First-principles data

- GaCr(BO3)2 (space group R-3), (10-14) surface, on: cation: DFT-r2SCAN H2O adsorption energy (ΔE_ads) at a cationic metal or metalloid center -1.52 eV, NH3 adsorption energy (ΔE_ads) at a cationic metal or metalloid center -1.79 eV, E_ads(H2O) − E_ads(NH3) on a metal or metalloid ion 0.27 eV
- CoInGa2(BO3)4 (space group R-3), (01-18) surface, on: cation: DFT-r2SCAN H2O adsorption energy (ΔE_ads) at a cationic metal or metalloid center -1.58 eV, NH3 adsorption energy (ΔE_ads) at a cationic metal or metalloid center -2.15 eV, E_ads(H2O) − E_ads(NH3) on a metal or metalloid ion 0.57 eV